{"compound": "V₃Ru₄Ge", "space_group": "#47", "system": "99Ru Mössbauer spectrum", "method": "r2SCAN", "mean isomer shift against Ru metal [mm/s]": -0.15}
{"compound": "TiRu3P2", "space_group": "Pmc21", "system": "99Ru Mössbauer spectrum", "method": "r2SCAN", "mean isomer shift against Ru metal [mm/s]": -0.42}